HSE06 predicts that N on the O site (N(O)) in Cu2ScGaO4 [P-3m1] (Wyckoff 2d, x = 1/3, y = 2/3, z = 0.42) (remark: further charges may be stable) has a (0/1-) acceptor level above the valence band of 0.56 eV and a (0/1-) acceptor level below the conduction band of 1.96 eV.
DD-RSH-CAM predicts that C on the O site (C(O)) in Ag2PO3F [C2/c] (frac. coords [0.18, 0.34, 0.32], Wyckoff symbol 8f) has a (1+/0) donor level above the valence band of 1.34 eV, a (1+/0) donor level below the conduction band of 3.29 eV, a (0/1-) acceptor level above the valence band of 2.98 eV, a (0/1-) acceptor level below the conduction band of 1.65 eV, a (1-/2-) double acceptor level above the valence band of 4.09 eV and a (1-/2-) double acceptor level below the conduction band of 0.54 eV.
HSE06 predicts that S on the F site (S(F)) in ordered Sr2.5Ca0.5AlO4F [Fmm2] has a (3+/1+) transition level above the valence band of 0.97 eV, a (3+/1+) transition level below the conduction band of 5.03 eV, a (1+/1-) transition level above the valence band of 1.35 eV and a (1+/1-) transition level below the conduction band of 4.64 eV.
r²SCAN+rVV10 with HSE06 band edges gives Mg on the Cu site (Mg(Cu)) in I-Cu2WS4 [I-42m] a (1+/0) donor level above the valence band of 1.43 eV and a (1+/0) donor level below the conduction band of 0.90 eV.
DD-RSH-CAM predicts that a Se-site vacancy (V(Se)) in La2O2Se [P-3m1] has a (2+/1+) double donor level above the valence band of 2.18 eV, a (2+/1+) double donor level below the conduction band of 1.75 eV, a (1+/0) donor level above the valence band of 3.21 eV and a (1+/0) donor level below the conduction band of 0.72 eV.
HSE06 gives Br on Se's site in Ba2P2Se6 [P21/c] (site 4e at 0.33 0.52 0.26) (remark: further charges may be stable) a (1+/1-) transition level above the valence band of 1.53 eV and a (1+/1-) transition level below the conduction band of 1.60 eV.
r²SCAN with HSE06 band edges predicts that F on the O site (F(O)) in pseudowollastonite-type BaGeO3 (frac. coords [0.22, 0.41, 0.39], Wyckoff symbol 8f) has a (1+/1-) transition level above the valence band of 3.59 eV and a (1+/1-) transition level below the conduction band of 1.83 eV.
r²SCAN with HSE06 band edges gives Al on the Ge site (Al(Ge)) in CaGe4O9 [C2] (Wyckoff position 4c at (0.22, 0.29, 0.32)) (remark: further charges may be stable) a (0/1-) acceptor level above the valence band of 1.24 eV and a (0/1-) acceptor level below the conduction band of 3.93 eV.
HSE06 predicts that N on the Se site (N(Se)) in Rb2Pd3Se4 [Fddd] has a (0/1-) acceptor level above the valence band of 1.10 eV and a (0/1-) acceptor level below the conduction band of 0.53 eV.
r²SCAN with HSE06 band edges predicts that Ga on the Sn site (Ga(Sn)) in full-Heusler Ru2TiSn (remark: Its formation energy is below zero at every Fermi level, so either the crystal takes up this defect in bulk, or a competing phase that would limit it isn't listed) has a (0/1-) acceptor level above the valence band of 0.00 eV and a (0/1-) acceptor level below the conduction band of 0.67 eV.
r²SCAN with HSE06 band edges gives a Zn-site vacancy (V(Zn)) in chalcopyrite ZnSnN2 [I-42d] (remark: further charges may be stable) a (2+/2-) transition level above the valence band of 0.99 eV and a (2+/2-) transition level below the conduction band of 0.18 eV.
HSE06 gives Cl on the O site (Cl(O)) in LaAuO [P4/nmm] (remark: The perfect crystal gains by a distortion that a defect or a carrier set off in another calculation, so it is probably unstable at 0 K, and these numbers are for the undistorted form) a (1+/0) donor level above the valence band of 0.38 eV and a (1+/0) donor level below the conduction band of 0.00 eV.
HSE06 gives N on the O site (N(O)) in AlSnSbO6 [P-31c] a (0/1-) acceptor level above the valence band of 2.90 eV and a (0/1-) acceptor level below the conduction band of 0.66 eV.
HSE06 predicts that Si on the Ga site (Si(Ga)) in GaPSeS3 [P1] has a (1+/0) donor level above the valence band of 2.37 eV, a (1+/0) donor level below the conduction band of 0.77 eV, a (0/1-) acceptor level above the valence band of 2.71 eV and a (0/1-) acceptor level below the conduction band of 0.42 eV.
HSE06 gives H at an interstitial site (H(i)) in ordered ZnGe0.5Si0.5N2 [P21] a (1+/1-) transition level above the valence band of 3.39 eV and a (1+/1-) transition level below the conduction band of 0.77 eV.
DD-RSH-CAM predicts that H at an interstitial site (H(i)) in ordered ZnSe0.5S0.5 [R3m] has a (1+/1-) transition level above the valence band of 2.13 eV and a (1+/1-) transition level below the conduction band of 1.11 eV.
r²SCAN+rVV10 with HSE06 band edges predicts that C on the Sb site (C(Sb)) in SrCuSb [P63/mmc] has a (0/1-) acceptor level above the valence band of 0.01 eV and a (0/1-) acceptor level below the conduction band of 0.40 eV.
r²SCAN with HSE06 band edges gives P on the Si site (P(Si)) in Ba4MgSi2N6 [Fddd] a (1+/0) donor level above the valence band of 2.53 eV and a (1+/0) donor level below the conduction band of 0.02 eV.
HSE06 gives Al on the Mg site (Al(Mg)) in ordered Mg0.125Zn0.875Se [F-43m] a (1+/0) donor level above the valence band of 2.47 eV and a (1+/0) donor level below the conduction band of 0.02 eV.
r2SCAN gives Cr on the In site (Cr(In)) in a-O-In-Ga-Zn (14.3 at.% In, 14.3 at.% Ga and 14.3 at.% Zn, balance O) (site-averaged) (remark: the same calculation in HSE06 failed its lab check; a learned potential made the glass) a (3+/2+) triple donor level above the valence band of -0.20 eV, a (2+/1+) double donor level above the valence band of 0.34 eV, a (1+/0) donor level above the valence band of 1.26 eV and a (3+/1+) transition level above the valence band of 0.07 eV.
r²SCAN+rVV10 with HSE06 band edges gives Sn on the Bi site (Sn(Bi)) in BiTeI [P21/m] a (0/1-) acceptor level above the valence band of 0.75 eV and a (0/1-) acceptor level below the conduction band of 0.98 eV.
HSE06 predicts that N on the O site (N(O)) in Sr2Zn2O2SeS [P3m1] (on the 1c lattice site with fractional coordinates 2/3, 1/3, 0.43) has a (1+/0) donor level above the valence band of 0.28 eV, a (1+/0) donor level below the conduction band of 2.82 eV, a (0/1-) acceptor level above the valence band of 1.76 eV and a (0/1-) acceptor level below the conduction band of 1.34 eV.
HSE06 gives Al on the Mg site (Al(Mg)) in ordered MgBr0.5Cl1.5 [R-3m] (Wyckoff 9e, x = 0.5, y = 0, z = 0) (remark: further charges may be stable) a (1+/1-) transition level above the valence band of 4.84 eV and a (1+/1-) transition level below the conduction band of 1.68 eV.
r²SCAN with HSE06 band edges predicts that In on the Ta site (In(Ta)) in B-Ta2O5 [C2/c] (remark: further charges may be stable) has a (1-/2-) double acceptor level above the valence band of 1.26 eV and a (1-/2-) double acceptor level below the conduction band of 3.43 eV.
r²SCAN+rVV10 with HSE06 band edges gives V on Zn's site in CdZn4Te4Se [Imm2] (site 4d at 0 0.4 0.03) a (1+/0) donor level above the valence band of 0.86 eV and a (1+/0) donor level below the conduction band of 1.17 eV.
HSE06 gives interstitial H in AgZn2AlSe4 [I-42m] a (1+/1-) transition level above the valence band of 1.59 eV and a (1+/1-) transition level below the conduction band of 0.62 eV.
r²SCAN with HSE06 band edges gives a Mg-site vacancy (V(Mg)) in Mg2ZnSeS2 [Cmc21] a (1-/2-) double acceptor level above the valence band of 1.98 eV and a (1-/2-) double acceptor level below the conduction band of 1.83 eV.
r2SCAN gives a Sb–Ta defect pair (Sb(Sn)–Ta(Sn)) in rutile SnO2 [P42/mnm] (remark: at or just beyond a band edge in HSE06) a (2+/0) transition level above the valence band of 2.15 eV.
HSE06 gives Ag on the Nb site (Ag(Nb)) in a-O-Nb (28.6 at.% Nb, balance O) (site-averaged) (remark: this method failed its lab check; a learned potential made the glass) a (2-/4-) transition level above the valence band of 2.10 eV, a (2-/4-) transition level below the conduction band of 2.22 eV, a (0/3-) transition level above the valence band of 1.94 eV, a (0/3-) transition level below the conduction band of 2.37 eV, a (1-/4-) transition level above the valence band of 2.13 eV and a (1-/4-) transition level below the conduction band of 2.19 eV.
r²SCAN with HSE06 band edges predicts that antisite Br on the O sublattice (Br(O)) in Ba2(BO3)Br [P-3m1] has a (1+/0) donor level above the valence band of 2.85 eV, a (1+/0) donor level below the conduction band of 2.04 eV, a (0/1-) acceptor level above the valence band of 3.50 eV and a (0/1-) acceptor level below the conduction band of 1.39 eV.
r²SCAN with HSE06 band edges predicts that antisite Se on the Cd sublattice (Se(Cd)) in Cd2OSe [I-42d] (remark: further charges may be stable) has a (2+/1+) double donor level above the valence band of 0.45 eV and a (2+/1+) double donor level below the conduction band of 0.39 eV.
HSE06 predicts that a S-site vacancy (V(S)) in ordered CdSe0.5S0.5 [P-4m2] has a (2+/0) transition level above the valence band of 1.31 eV and a (2+/0) transition level below the conduction band of 0.45 eV.